Compound  Space group  System  Method  Remark  Calculated bandgap [eV]  observed
Sc4PtCu2Ga  R-3m  -  DFT-PBEsol  -  0.00  -
trigonal Ga$_3$Sc$_5$N$_7$P  No. 156  -  revPBE0  -  1.36  -
Rh3Bi2As  Cmc21  -  DFT-HSE06  -  0.00  -
monoclinic C$_9$H$_7$NO$_4$  No. 4  -  DFT-HSE06  -  3.30  -
rhombohedral TeSe$_2$O$_6$  No. 146  -  GW (G₀W₀@r2SCAN)  -  2.72  -
rhombohedral ZrNb$_2$N$_2$  No. 166  -  DFT-r2SCAN  -  0.00  -
Ba2PdZn4Ge3  P-4m2  -  DFT-HSE06  -  0.00  -
rhombohedral RbBiSeS  No. 160  -  DFT-HSE06  -  1.86  -
rhombohedral KPrS$_2$  No. 166  -  r2SCAN+rVV10  4f levels left out  2.53  -
SnMgSSe  -  two-dimensional crystal, +1.5% biaxial strain in its plane  WC  -  1.34  -
tetragonal Rb$_2$KAgF$_6$  No. 87  -  DFT-HSE06  -  3.07  -
monoclinic YP$_5$  No. 11  +1% uniaxial strain along [100]  TASK  -  0.57  -
monoclinic Ag$_4$Cu(001) surface  No. 15  9.2 Å film  DFT-PBEsol  -  0.00  -
SrHgO2  R-3m  -  an optimally tuned hybrid with spin-orbit coupling  -  4.81  -
monoclinic Hf$_3$Pt$_2$  No. 12  -  DFT-HSE06  -  0.00  -
orthorhombic MoNbS$_4$  No. 51  -  HISS  -  0.00  -
BiAlTe3  P21/m  (010) surface, 8.3 Å film  DFT-r2SCAN  -  1.19  -
rhombohedral BiFeO3  R3c  -  r2SCANh  -  3.17  -
orthorhombic DyNiSi$_2$  No. 63  -  DFT-r2SCAN  4f levels left out  0.00  -
tetragonal Bi$_2$CmO$_4$I  No. 123  -  DFT-HSE06  -  2.07  -
monoclinic Na$_2$Er$_2$B$_2$SeO$_{10}$  No. 14  -  DFT-HSE06  4f levels left out  4.43  -
Ga7AlTeSe7  P3m1  -0.5% uniaxial strain along [1-100]  BEEF-vdW  -  0.67  -
tetragonal Ca$_4$SbTe$_2$Cl  No. 139  -  DFT-HSE06  -  1.95  -
monoclinic Ca$_2$CmNbO$_6$  No. 7  -  DFT-HSE06  -  4.93  -
orthorhombic BaSi$_2$  -  at 6 GPa  DFT-HSE06  -  1.08  BaSi2 (orthorhombic BaSi2 type, Pnma) at ambient pressure: band gap 1.3 eV (300 K, indirect)
Sr2PbPuO6  P21/c  -  DFT-r2SCAN  -  0.89  -
LiNbO3-type MgTiO$_3$  -  +2.25% uniaxial strain along [1-100], other dimensions held  DFT-PBEsol  -  3.43  unstrained MgTiO3 (R-3): band gap 3.7 eV (298 K)
orthorhombic SiSO  No. 24  -  DFT-r2SCAN  -  4.02  -
orthorhombic GdSn$_{22}$SbO$_{48}$  No. 35  -  DFT-HSE06  -  2.84  -
orthorhombic Rb$_2$LaCl$_5$  No. 62  -  DFT-HSE06  -  6.40  -
tetragonal BaAgTeBr  No. 129  -  DFT-HSE06  -  1.60  -
orthorhombic NbV$_5$  No. 65  -  DFT-HSE06  -  0.00  -